TiAu4Al (space group Cmmm) was studied in DFT (r2SCAN), where its volume equals 16.6 A^3/atom.
Within DFT (r2SCAN), NaPd(SO4)2 (space group C2/m) is found to have a me* (DOS) of 4.8 mₑ, a conduction-band effective DOS at 300 K of 2.7e+20 cm⁻³, an E(next same-spin CB) − E(lowest CB) of 0.47 eV, an effective mass of holes of 6.6 mₑ, a hole DOS mass mdh of 7.9 mₑ and an effective density of states at the valence band edge at 300 K of 5.5e+20 cm⁻³.
LiAgCdSnSe4 (space group I-4) (temperature: 300) was studied in DFT (r2SCAN), where its κL along c at 300 K (r2SCAN-BTE) equals 1.12 W m-1 K-1.
Within hybrid DFT (HSE06), the nitrogen-vacancy pair (NO–VO) in rhombohedral lanthanum aluminum oxide (remark: N_O–v_O(+5) may not be converged) is found to have a magnetic moment (q = +5) of 0 μ_B.
CdAsP (space group I212121) was studied in TASK, where its calculated Eg^dir − Eg (TASK) equals 0.92 eV.
Within MACE-MPA-0 (machine-learned potential), CdHg5S2Te4 (space group P3m1) (remark: without LO-TO splitting) is found to have a highest phonon wavenumber at q = 0 (without LO–TO splitting) of 243 cm⁻¹.
Within DFT (PBEsol), Cr3PtN (space group P-4m2) is found to have an average DOS within approximately ±0.4 eV of the Fermi level of 1.042 states/eV per atom, a maximum site-projected spin moment of 1.145 μ_B, a MAE (positive for easy axis) of 0.057 meV per atom, a magnetocrystalline anisotropy constant K (K > 0 for an easy axis) of 0.823 MJ/m³ and a μ_orb of the most magnetic element of 0.014 μ_B.
Within r2SCAN+rVV10, the 4H SiC(10-10)/KAuO2(011) interface is found to have an ideal work of separation of 2.14 J/m², a shortest interatomic distance across the interface of 1.58 angstrom and an interface dipole potential of 1.35 eV.
Within DFT (r2SCAN), Pt4GaSi (space group P4/mmm) is found to have a Pt 5d electron count per atom (filled states) of 9.0, a DOS-weighted average of E − EF over occupied Pt 5d states of -3.97 eV, a Ga 4s electron count per atom (filled states) of 1.2, a DOS-weighted average of E − EF over occupied Ga 4s states of -8.01 eV, a Ga 4p electron count per atom (filled states) of 2.3 and a DOS-weighted average of E − EF over occupied Ga 4p states of -4.74 eV.
Within r2SCAN+U, LiSrWF8 (space group I-4) is found to have a volume of 13.2 A^3/atom.
Within hybrid DFT (HSE06), ordered HfTa0.5Nb0.5Si (space group Pma2) (SL with (m, n) = (2, 2)) is found to have an average DOS within approximately ±0.4 eV of the Fermi level of 0.419 states/eV per atom.
Within r2SCAN on a learned potential's paths, migration of the copper vacancy in kusachiite (copper bismuthate) (ion charge: 2, path: the easiest) is found to have a barrier height for migration of 1.69 eV.
Cs2Ag2PaTe4 (space group C222) was studied in r2SCAN+rVV10 shifted to the HSE06 gap, where its zero-frequency electronic refractive index equals 2.31, its ε_inf equals 5.34, its index of refraction at 589 nm equals 2.46, its optical anisotropy Δn in the long-wavelength limit equals 0.087, its double refraction for 589 nm light equals 0.116 and its threshold energy for direct absorption of 1 per micrometer equals 3.01 eV.
a (01-12)-oriented CdSn2As2 surface (space group R-3m) (top layer Sn, then As) was studied in r2SCAN+rVV10, where its out-of-plane displacement of outer tin atoms (positive away from the slab centre) equals -0.17 angstrom.
A missing rhenium atom (VRe) in TlRe3Se4Cl2 (space group P-1) (most favourable growth environment for this defect, position 2i, (x, y, z) = (0.28, 0.42, 0.02)) was studied in r2SCAN+rVV10 with HSE06 band edges, where its defect formation energy at the valence band maximum (q = -1) equals 3.77 eV, its defect formation energy at the valence band maximum (q = -2) equals 5.37 eV and its defect formation energy at the valence band maximum (q = -3) equals 7.49 eV.
Within DFT (r2SCAN), MgRuSn2 (space group Cmcm) is found to have a mean Bader effective charge QB of Mg of 1.56 e, a mean Bader effective charge QB of Ru of -1.31 e and a mean Bader effective charge QB of Sn of -0.12 e.
TiW3B4 (space group Pmm2) was studied in DFT (r2SCAN), where its enthalpy of formation equals -0.61 eV atom⁻¹.
Within DFT (r2SCAN), the (101) surface of Sr3Ga2O6 (space group I4/mmm) (ending in GaO over O) is found to have an out-of-plane displacement of outer gallium atoms (positive away from the slab centre) of -0.16 angstrom and an out-of-plane displacement of outer oxygen atoms (positive away from the slab centre) of 0.09 angstrom.
ordered Cs1.5Rb0.5NaAs (space group P3m1) (with the lattice vectors of Cs3RbNa2P2) was studied in DFT (PBEsol) (remark: without LO-TO splitting), where its highest phonon wavenumber at q = 0 (without LO–TO splitting) equals 172 cm⁻¹.
Within r2SCAN+rVV10, Y5GaBi2 (space group Pnma) is found to have an electric field gradient Vzz at Ga of 3.56 ×10²¹ V/m², a gallium electric field gradient (EFG) asymmetry parameter of 0.08, a Ga quadrupolar coupling constant CQ (absolute value) of 14.7 MHz, a highest nuclear quadrupole resonance frequency of gallium of 7.36 MHz, an electric field gradient Vzz at Bi of 11.6 ×10²¹ V/m² and a bismuth electric field gradient (EFG) asymmetry parameter of 0.66.
Within DFT (r2SCAN), Pd5AuH4 (space group C2/m) is found to have an unscreened Drude plasma energy of 5.09 eV, a smallest principal Drude plasma energy ħω_p of 4.25 eV, a Q_LSP (−ε′/ε″) at 633 nm of 0.38, a total solar absorptance of an opaque surface of 37 %, a luminous transmittance of a 10 nm thick film of 29 % and a width of the hyperbolic frequency range of 0.00 eV.
Within HSE06 with spin–orbit coupling, electrons in SrLuCuS3 (space group Cmcm) is found to have a peak relaxation-time-normalized power factor at 300 K of 3.5 ×10¹⁰ W/(m K² s), a peak relaxation-time-normalized power factor at 600 K of 10 ×10¹⁰ W/(m K² s) and a peak relaxation-time-normalized power factor at 900 K of 18 ×10¹⁰ W/(m K² s).
Within r2SCAN+rVV10, a disordered solid solution of Ba0.514Pb0.486Te (space group Fm-3m) is found to have an enthalpy of mixing of 30.6 meV per atom, an alloy interaction parameter of 0.245 eV per shared site, a crystal density of 6.39 g cm⁻³ and a relative volume deviation from Vegard's law of 0.5 %.
MnNi2PdN (space group P4/mmm) was studied in DFT (r2SCAN), where its partial DOS of Mn 3d states at EF per eV and Mn atom equals 0.23, its partial DOS of Ni 3d states at EF per eV and Ni atom equals 0.85, its partial DOS of Pd 4d states at EF per eV and Pd atom equals 0.34 and its partial DOS of N 2p states at EF per eV and N atom equals 0.27.